First-principles data

C₇H₇CeN₂O₈ (P1̄); r²SCAN+rVV10; gap slope with pressure -49.6 meV/GPa; theoretical gap slope with log volume 1.21 eV; theoretical least direct gap slope with log volume 1.23 eV; hydrostatic bulk modulus 24.5 GPa